Simulation summary

DFT (r2SCAN) run on dimorphite (tetraarsenic trisulfide) finished: formation energy from the elements = -0.14 eV per atom